Calculated properties

According to r2SCAN meta-GGA, Mg₂Pt₃Au₃ [#47] has a C11 of 228 GPa, a C12 of 135 GPa, a C13 of 141 GPa, a C22 of 223 GPa, a C23 of 136 GPa and a C33 of 220 GPa. At the rev-vdW-DF2 level, VCdI₄ [#12] shows a largest local magnetic moment (spin contribution) of 2.574 μ_B.